Calculated properties

| Compound | Space group | Method | Result |
|---|---|---|---|
| cubic MgZnSc4O8 | F-43m | PET-OMat-S (machine-learned potential) | unit cell volume (56 atoms) 686.7 Å³ |
| monoclinic In6AlGaP8 | Pm | MACE-MPA-0 (machine-learned potential) | cell volume V 403.3 Å³; number of atoms in the cell 16 |
| rhombohedral Ca2Ag3Au | R-3m | DFT (r2SCAN) | volume of the unit cell (hexagonal axes, Z = 3) 391.7 Å³; volume per atom 21.76 Å³ |
| tetragonal CaSnSe2 | P4/mmm | MS2 | unit cell volume 105.7 Å³; number of atoms in the cell 4; volume per atom 26.43 Å³ |
| Cd3Se4 | P-421m | r²SCAN+D4 | unit cell volume 373.8 Å³; number of atoms in the cell 14; volume per atom 26.70 Å³ |
| monoclinic ZrTi3Zn2N2 | Pm | PET-OMat-S (machine-learned potential) | unit cell volume (8 atoms) 111.9 Å³; volume per atom 13.98 Å³ |
| orthorhombic Tm5Os2Te2 | Cmce | r²SCAN+rVV10 | volume of the unit cell (Z = 4) 895.0 Å³ |
| Heusler ScNi2Sn | Fm-3m | DFT (r2SCAN) | cell volume 239.5 Å³; number of atoms in the cell 16; volume per atom 14.97 Å³ |
| TaS2Br2 | P-1 | r²SCAN+rVV10 | unit-cell volume (Z = 2) 243.5 Å³ |
| orthorhombic YAsS | Pnma | DFT (PBEsol) | conventional cell volume (12 atoms) 240.2 Å³ |
| MnCo3Ge2 | Pnma | DFT (PBE) | unit-cell volume (24 atoms) 297.1 Å³ |
| trigonal Sb2O3 | P31c | Hartree-Fock | volume of the unit cell (Z = 4) 434.9 Å³ |
| cubic Ti3Co5 | Im-3m | DFT (r2SCAN) | conventional cell volume (Z = 2) 201.6 Å³ |
| monoclinic Fe3CoPd2 | C2/m | DFT (r2SCAN) | volume of the conventional unit cell 156.6 Å³; number of formula units Z 2; volume per atom 13.05 Å³ |
| tetragonal SnZnSe2 | P-4m2 | DFT (r2SCAN) | volume of the conventional unit cell 117.1 Å³; number of atoms in the cell 4 |
| Li2Po | Fm-3m | DFT (PBE) | unit cell volume (Z = 4) 303.4 Å³ |